Computed values

AgIn₃Se₅ (P1, triclinic), electron transport / HSE06 + spin-orbit coupling / largest ratio of power factor to scattering time at 300 K 1.4 ×10¹⁰ W/(m K² s) / largest ratio of power factor to scattering time at 600 K 3.9 ×10¹⁰ W/(m K² s) / largest ratio of power factor to scattering time at 900 K 6.9 ×10¹⁰ W/(m K² s)
Zr₃Ni₂RhGa₃ (P6̄2m, hexagonal) / r2SCAN / stiffness matrix element C11 255 GPa / stiffness matrix element C12 99.5 GPa / stiffness matrix element C13 131 GPa / stiffness matrix element C33 184 GPa / stiffness matrix element C44 87.8 GPa
BaMgZn₂ (R3̄m, rhombohedral), Ag_{Mg} center, 12.5% Ag doping / r2SCAN / unit-cell parameter a 4.626 angstrom / unit-cell parameter c 17.79 angstrom / mean dopant-site bond length (CN = 6) 2.651 angstrom / change in cell volume per atom -0.927 %
CsTlZrCl₆ (P3̄1c, trigonal) / r²SCAN+rVV10 / Bader volume averaged over Cs sites 38.6 Å3 / Bader volume averaged over Tl sites 33.7 Å3 / Bader volume averaged over Zr sites 11.7 Å3 / Bader volume averaged over Cl sites 34.6 Å3
Rb3CuCd2F9 (C2/m) / r2SCAN / DOS effective mass m_d* of the conduction band 7.1 mₑ / conduction band effective density of states N_c at 300 K 4.7e+20 cm⁻³ / energy offset of the next same-spin conduction band 1.72 eV / m_h* 3.4 mₑ / hole density-of-states effective mass 4.8 mₑ / effective density of states for holes at T = 300 K 2.6e+20 cm⁻³
Cs₃NiF₇ (P4/mbm, tetragonal) / r2SCAN (remark: The zero-point shift is larger than 1.5 eV, far beyond any that we have tested, so it's doubtful; By 300 K the gap moves by over half of itself, which is too much for a theory of second order) / Fröhlich effective mass for holes 5.4 mₑ
YHBrCl (R3m, rhombohedral) / r²SCAN+rVV10 / VB1–VB2 splitting 0.71 eV
Rb₄K₃O₂I₃ (Immm, orthorhombic) / r²SCAN+rVV10 / E_hull 9 meV/atom / E_coh per atom 2.82 eV per atom / mass density 3.49 g/cm3 / DFT+SOC formation energy -1.465 eV per atom
amorphous Zn45In40Ga15 oxide / r²SCAN+rVV10 (remark: a learned potential made the glass) / ρ 6.091 g/cm3 / Young's modulus of elasticity 104 GPa / ⟨CN_cation⟩ 4.78 / mean nearest-neighbour bond distance 2.053 angstrom / ΔE_form -1.71 eV per atom
TiS₃ (P2₁/m, monoclinic), +3% shear, axes [010] and [001] / HSE06+D3 / average distance from each atom to its closest neighbor 2.225 angstrom / minimum first-shell coordination distance d_min of S 2.013 angstrom / largest S–ligand distance in the first coordination shell 2.631 angstrom
Tl₃Sc₂PuSe₆ (C2/m, monoclinic) / r²SCAN+rVV10 / electron effective mass along the a axis 6.9 mₑ / electron effective mass along b 16 mₑ
ordered Cd₀.₂₅Hg₀.₅Zn₀.₂₅Te (P4̄m2, tetragonal), under biaxial strain of -1% in the (110) plane / PET-OMat-S (machine-learned potential) (remark: without LO-TO splitting) / top zone-centre optical mode 164 cm⁻¹
NaCdSb (Pnma, orthorhombic) / HSE06 + spin-orbit coupling / Seebeck coefficient along c at zero doping and T = 300 K -642 uV/K / Seebeck coefficient along c at zero doping and T = 600 K -370 uV/K / Seebeck coefficient along c at zero doping and T = 900 K -279 uV/K
Ta3Hg2C2 (R-3m), (0001) surface / r2SCAN / surface energy σ 0.75 J/m^2
Mg₅Al₇O₁₆ (P2/m, monoclinic) / r2SCAN (remark: the magnetic order is undecided) / magnetic moment per atom 0.04 μB per atom
Sr₅Ge₂As (I4/mcm, tetragonal) / r2SCAN / B/G 1.37 / longitudinal elastic wave velocity (v_l) 4.03 km s⁻¹ / transverse acoustic velocity 2.45 km s⁻¹ / Debye-averaged speed of sound 2.70 km s⁻¹ / Debye characteristic temperature 254 K / κ_min 0.49 W/(m·K)
monoclinic Gd₂MoO₆, (100) surface plane, top layer O, then O and Gd, from the bulk band edges / HSE06 / valence band maximum below the vacuum level 6.74 eV
Na₃SiO₃(OH)·H₂O (P2₁/c, monoclinic) / r2SCAN / dimensionless Fröhlich coupling strength for electrons 2.69 / polaron binding energy E_pol (electron) 187 meV / polaron-renormalized electron effective mass 0.83 mₑ / ⟨ħω_LO⟩ 67 meV
C₈H₇KO₂Se (P2₁/c, monoclinic) / r²SCAN+rVV10 shifted to the HSE06 gap / real part of the refractive index for E ∥ b at 589 nm 1.83 / n(589 nm) at 25° from c 1.84 / index of refraction at 589 nm along a principal axis tilted 36° from a 1.95
BiNi2Te2 (R-3m) / r²SCAN+rVV10 / E_exf 41.3 meV Å⁻² / exfoliation energy 107 meV/atom / N(E_F) of the monolayer 1.16 per eV per atom / monolayer WF 4.94 eV / single-layer thickness (outermost atoms, center to center) 5.77 angstrom
K₃CuP₂S₇ (P2₁/c, monoclinic) / HSE06 / computed VBM–CBM gap 3.43 eV
Rb₂BeTiSe₄ (Fddd, orthorhombic) / r²SCAN+rVV10 / average Bader charge of Rb 0.83 e / average Bader charge of Be 1.62 e / average Bader charge of Ti 1.64 e / average Bader charge of Se -1.23 e
Ag₃Al₅ (Amm2, orthorhombic) / r2SCAN / orbital-resolved DOS at E_F for Ag 4d (eV⁻¹ per Ag atom) 0.067 / orbital-resolved DOS at E_F for Al 3p (eV⁻¹ per Al atom) 0.26
C₁₆H₁₆FNO₃ (P2₁, monoclinic) / r²SCAN+rVV10 / E_hull 277 meV/atom / E_coh per atom 4.92 eV per atom / mass density 1.41 g/cm3
Bi₉Si₆O₂₆ (P1, triclinic) / HSE06 / largest sphere-integrated O moment magnitude 0.54 μ_B
KYGeSe3 (P21/m) / r²SCAN+rVV10 / atomic volume 29.0 Å^3/atom
Hg₂PdPuO₆ (C2/m, monoclinic) / r2SCAN / computed minimum direct energy gap 0.99 eV
PtNiPb₂O₆ (R3, rhombohedral) / r2SCAN / computed VBM–CBM gap 0.00 eV
InGaAs (In fraction 0.3125)/Al₀.₁₂₅Ga₀.₈₇₅As₀.₆₈₇₅Sb₀.₃₁₂₅ heterojunction, (001) orientation, at the in-plane lattice constant of GaAs / HSE06 + spin-orbit coupling / conduction band step from In₀.₃₁₂₅Ga₀.₆₈₇₅As to Al₀.₁₂₅Ga₀.₈₇₅As₀.₆₈₇₅Sb₀.₃₁₂₅ 0.461 eV / valence band step from Al₀.₁₂₅Ga₀.₈₇₅As₀.₆₈₇₅Sb₀.₃₁₂₅ to In₀.₃₁₂₅Ga₀.₆₈₇₅As -0.284 eV / computed energy gap of In₀.₃₁₂₅Ga₀.₆₈₇₅As 0.878 eV / computed energy gap of Al₀.₁₂₅Ga₀.₈₇₅As₀.₆₈₇₅Sb₀.₃₁₂₅ 1.06 eV
LaZrP₂ (R3̄m, rhombohedral) / r2SCAN / ρλ product along the least favorable axis 17.6 ×10⁻¹⁶ Ω m²
Ca₂RuOsO₆ (P2₁/m, monoclinic) / r2SCAN / ρλ product along the least favorable axis 263 ×10⁻¹⁶ Ω m² / transport spin polarization -100 %
Hf2NiCu3 (P4mm) / r2SCAN / number of electrons in occupied 5d states per Hf atom 3.3 / normalized first moment of the occupied Hf 5d projected density of states about E_F -2.78 eV / number of electrons in occupied 3d states per Ni atom 8.8 / normalized first moment of the occupied Ni 3d projected density of states about E_F -2.06 eV / number of electrons in occupied 3d states per Cu atom 9.6 / normalized first moment of the occupied Cu 3d projected density of states about E_F -3.69 eV